1. triclinic Ca3BiCuTi3O12 (No. 1): DFT-r2SCAN volume of the conventional unit cell (Z = 1) 225.8 Å³
2. monoclinic InGaAl2BP5 (No. 8): DFT-PBEsol cell volume 383.7 Å³, number of atoms in the cell 20